Task: estimate the r²SCAN result for Ag₂Au₃La₂ (space group Cmcm).
Answer: imaginary dielectric function ε2 (interband only) at 0.5 eV 73, imaginary dielectric function ε2 (interband only) at 0.75 eV 56, imaginary dielectric function ε2 (interband only) at 1 eV 38, imaginary dielectric function ε2 (interband only) at 1.25 eV 29, imaginary dielectric function ε2 (interband only) at 1.5 eV 22 and imaginary dielectric function ε2 (interband only) at 2 eV 13

Task: estimate the r²SCAN result for Gd₂Ni₇ (space group R3̄m).
Answer: imaginary dielectric function ε2 (interband only) at 3 eV 13 and imaginary dielectric function ε2 (interband only) at 5 eV 7.4

Task: estimate the r²SCAN result for CoCuTi₂ (space group P4/mmm).
Answer: imaginary dielectric function ε2 (interband only) at 3 eV 20 and imaginary dielectric function ε2 (interband only) at 5 eV 9.5

Task: estimate the r²SCAN result for Na₂OSb₂Sc₂ (space group I4/mmm).
Answer: imaginary dielectric function ε2 (interband only) at 0.5 eV 7.4, imaginary dielectric function ε2 (interband only) at 0.75 eV 6.6, imaginary dielectric function ε2 (interband only) at 1 eV 6.4, imaginary dielectric function ε2 (interband only) at 1.25 eV 5.8, imaginary dielectric function ε2 (interband only) at 1.5 eV 5.6 and imaginary dielectric function ε2 (interband only) at 2 eV 7.5

Q: What does r²SCAN+U give for Sr4MnFe3O12 (space group Im-3m)?
A: The imaginary dielectric function ε2 (interband only) at 3 eV is 8.7 and the imaginary dielectric function ε2 (interband only) at 5 eV is 1.9.

Task: estimate the r²SCAN result for AuCu₄Ga₂ (space group Immm).
Answer: imaginary dielectric function ε2 (interband only) at 0.5 eV 82, imaginary dielectric function ε2 (interband only) at 0.75 eV 45, imaginary dielectric function ε2 (interband only) at 1 eV 23, imaginary dielectric function ε2 (interband only) at 1.25 eV 19, imaginary dielectric function ε2 (interband only) at 1.5 eV 15 and imaginary dielectric function ε2 (interband only) at 2 eV 12

Task: estimate the r²SCAN result for BaC₂Fe₂ (space group I4/mmm).
Answer: imaginary dielectric function ε2 (interband only) at 3 eV 6.9 and imaginary dielectric function ε2 (interband only) at 5 eV 7.5

Task: estimate the r²SCAN result for Ga₃Mg₃Pd₂Pt (space group P6̄2m).
Answer: imaginary dielectric function ε2 (interband only) at 3 eV 5.4 and imaginary dielectric function ε2 (interband only) at 5 eV 5.0

Q: What does r²SCAN give for BaCaLa₂Ni (space group P4/mmm)?
A: The imaginary dielectric function ε2 (interband only) at 3 eV is 7.6 and the imaginary dielectric function ε2 (interband only) at 5 eV is 2.4.

Q: What does r²SCAN give for Al₃Ni₂PdY₃ (space group P6̄2m)?
A: The imaginary dielectric function ε2 (interband only) at 0.5 eV is 50, the imaginary dielectric function ε2 (interband only) at 0.75 eV is 39, the imaginary dielectric function ε2 (interband only) at 1 eV is 33, the imaginary dielectric function ε2 (interband only) at 1.25 eV is 20, the imaginary dielectric function ε2 (interband only) at 1.5 eV is 13 and the imaginary dielectric function ε2 (interband only) at 2 eV is 18.

Q: What does r²SCAN give for WRu3Ga2 (space group P4/mmm)?
A: The imaginary dielectric function ε2 (interband only) at 0.5 eV is 18, the imaginary dielectric function ε2 (interband only) at 0.75 eV is 18, the imaginary dielectric function ε2 (interband only) at 1 eV is 17, the imaginary dielectric function ε2 (interband only) at 1.25 eV is 22, the imaginary dielectric function ε2 (interband only) at 1.5 eV is 20 and the imaginary dielectric function ε2 (interband only) at 2 eV is 25.

Q: What does r²SCAN give for CaGa₃La₂ (space group P4/mmm)?
A: The imaginary dielectric function ε2 (interband only) at 3 eV is 9.8 and the imaginary dielectric function ε2 (interband only) at 5 eV is 4.1.

Q: What does r²SCAN give for Ag₁₀BaPd₂ (space group Fmmm)?
A: The imaginary dielectric function ε2 (interband only) at 0.5 eV is 81, the imaginary dielectric function ε2 (interband only) at 0.75 eV is 50, the imaginary dielectric function ε2 (interband only) at 1 eV is 33, the imaginary dielectric function ε2 (interband only) at 1.25 eV is 21, the imaginary dielectric function ε2 (interband only) at 1.5 eV is 16 and the imaginary dielectric function ε2 (interband only) at 2 eV is 9.0.

Q: What does r²SCAN give for GaNb₆Sn (space group Amm2)?
A: The imaginary dielectric function ε2 (interband only) at 0.5 eV is 60, the imaginary dielectric function ε2 (interband only) at 0.75 eV is 67, the imaginary dielectric function ε2 (interband only) at 1 eV is 56, the imaginary dielectric function ε2 (interband only) at 1.25 eV is 38, the imaginary dielectric function ε2 (interband only) at 1.5 eV is 37 and the imaginary dielectric function ε2 (interband only) at 2 eV is 25.

Q: What does r²SCAN give for CaNi₄Sn₂Sr (space group P6̄m2)?
A: The imaginary dielectric function ε2 (interband only) at 0.5 eV is 6.6, the imaginary dielectric function ε2 (interband only) at 0.75 eV is 4.2, the imaginary dielectric function ε2 (interband only) at 1 eV is 6.2, the imaginary dielectric function ε2 (interband only) at 1.25 eV is 16, the imaginary dielectric function ε2 (interband only) at 1.5 eV is 12 and the imaginary dielectric function ε2 (interband only) at 2 eV is 9.4.

Task: estimate the r²SCAN result for ScMgAu2Si2 (space group P-6m2).
Answer: imaginary dielectric function ε2 (interband only) at 0.5 eV 25, imaginary dielectric function ε2 (interband only) at 0.75 eV 21, imaginary dielectric function ε2 (interband only) at 1 eV 10, imaginary dielectric function ε2 (interband only) at 1.25 eV 8.4, imaginary dielectric function ε2 (interband only) at 1.5 eV 12 and imaginary dielectric function ε2 (interband only) at 2 eV 19

Q: What does r²SCAN give for Sr2CaZn6 (space group P6/mmm)?
A: The imaginary dielectric function ε2 (interband only) at 3 eV is 3.4 and the imaginary dielectric function ε2 (interband only) at 5 eV is 3.7.

Task: estimate the r²SCAN+rVV10 result for Ca2RhAl (space group R3m).
Answer: imaginary dielectric function ε2 (interband only) at 0.5 eV 80, imaginary dielectric function ε2 (interband only) at 0.75 eV 19, imaginary dielectric function ε2 (interband only) at 1 eV 7.7, imaginary dielectric function ε2 (interband only) at 1.25 eV 6.5, imaginary dielectric function ε2 (interband only) at 1.5 eV 11 and imaginary dielectric function ε2 (interband only) at 2 eV 8.2

Q: What does r²SCAN give for MoRh₅Zr₆ (space group Cmmm)?
A: The imaginary dielectric function ε2 (interband only) at 3 eV is 16 and the imaginary dielectric function ε2 (interband only) at 5 eV is 14.

Q: What does r²SCAN give for Cu₂Si₂Tb (space group I4/mmm)?
A: The imaginary dielectric function ε2 (interband only) at 0.5 eV is 17, the imaginary dielectric function ε2 (interband only) at 0.75 eV is 18, the imaginary dielectric function ε2 (interband only) at 1 eV is 16, the imaginary dielectric function ε2 (interband only) at 1.25 eV is 16, the imaginary dielectric function ε2 (interband only) at 1.5 eV is 19 and the imaginary dielectric function ε2 (interband only) at 2 eV is 18.

Task: estimate the r²SCAN result for AlCa₂Cu₇ (space group P4̄m2).
Answer: imaginary dielectric function ε2 (interband only) at 0.5 eV 115, imaginary dielectric function ε2 (interband only) at 0.75 eV 50, imaginary dielectric function ε2 (interband only) at 1 eV 39, imaginary dielectric function ε2 (interband only) at 1.25 eV 19, imaginary dielectric function ε2 (interband only) at 1.5 eV 16 and imaginary dielectric function ε2 (interband only) at 2 eV 7.5

Task: estimate the r²SCAN result for Ti2CuGe2 (space group C2/m).
Answer: imaginary dielectric function ε2 (interband only) at 0.5 eV 43, imaginary dielectric function ε2 (interband only) at 0.75 eV 34, imaginary dielectric function ε2 (interband only) at 1 eV 36, imaginary dielectric function ε2 (interband only) at 1.25 eV 25, imaginary dielectric function ε2 (interband only) at 1.5 eV 23 and imaginary dielectric function ε2 (interband only) at 2 eV 18

Q: What does r²SCAN give for B₆C₃Nb₇ (space group Cmmm)?
A: The imaginary dielectric function ε2 (interband only) at 0.5 eV is 55, the imaginary dielectric function ε2 (interband only) at 0.75 eV is 45, the imaginary dielectric function ε2 (interband only) at 1 eV is 35, the imaginary dielectric function ε2 (interband only) at 1.25 eV is 28, the imaginary dielectric function ε2 (interband only) at 1.5 eV is 28 and the imaginary dielectric function ε2 (interband only) at 2 eV is 35.

Q: What does r²SCAN give for Ca2NiPd2 (space group Immm)?
A: The imaginary dielectric function ε2 (interband only) at 3 eV is 8.8 and the imaginary dielectric function ε2 (interband only) at 5 eV is 5.1.